First-principles data

trigonal LuCuSe₂ (P3m1, no. 156)
functional: r²SCAN
cell volume V (4 atoms): 106.2 Å³